At the DFT-HSE06 level, SrGeO3 (Pm-3m) shows a HSE06 BTE lattice thermal conductivity κL in the best-conducting direction at 300 K of 8.69 W/(m·K).
At the DFT-HSE06 level, orthorhombic Cd2MgO3 (Cmc21) (temperature: 300) shows a HSE06 BTE lattice thermal conductivity κL in the best-conducting direction at 300 K of 13.22 W/(m·K), an average lattice thermal conductivity without isotope scattering at 300 K from the Boltzmann transport equation using HSE06 of 11.41 W/(m·K), a four-phonon scattering rate normalized to the total rate for heat-carrying phonons at 300 K (BTE at the HSE06 level) of 7.7 %, a mean free path above which phonons carry half of the heat at 300 K (Boltzmann transport, HSE06) of 110.9 nm, a lattice contribution to the a-axis thermal conductivity at 300 K (HSE06 + BTE) of 9.08 W/(m·K) and a κL along b at 300 K (BTE, HSE06) of 10.91 W/(m·K).